{"compound": "Sb(0001) on TaSi2(10−11) (C40 structure)", "method": "r2SCAN+rVV10", "interface separation energy [J/m²]": 1.09, "Young's contact angle [°]": 0, "film–substrate separation [Å]": 1.85}